Calculations on B_O in corundum (Al2O3) (in the growth limit that most favours this defect) with r²SCAN with HSE06 band edges (remark: further charges may be stable) yield an E_f(q = +3, EF = E_VBM) of -6.28 eV, an E_f(q = +2, EF = E_VBM) of -2.79 eV, an E_f(q = +1, EF = E_VBM) of 1.65 eV, an E_f(q = 0, EF = E_VBM) of 6.27 eV, an E_f(q = -1, EF = E_VBM) of 11.41 eV and an E_f(q = -2, EF = E_VBM) of 17.69 eV.

With r²SCAN+rVV10, we obtain for Ag2HgI4 (space group P-42m) a 4d orbital population per Ag atom (occupied states) of 9.9, an occupied Ag 4d band centre relative to the VBM of -2.84 eV, a 5d orbital population per Hg atom (occupied states) of 10, an occupied Hg 5d band centre relative to the VBM of -6.55 eV, a 5p orbital population per I atom (occupied states) of 5.4 and an occupied I 5p band centre relative to the VBM of -2.14 eV.

Calculations on CdGeK2S3Se (space group Cm, no. 8) with HSE06 yield a ΔH_mix relative to K2CdGeSe4 (I-42m) and K2CdGeS4 (I-42m) of 3.367 meV atom⁻¹.

With r²SCAN, we obtain for CaAl5 (space group P6/mmm) a spectral reflectance R(λ) at 450 nm of 75 %, a spectral reflectance R(λ) at 550 nm of 72 %, a spectral reflectance R(λ) at 633 nm of 71 % and a spectral reflectance R(λ) at 650 nm of 72 %.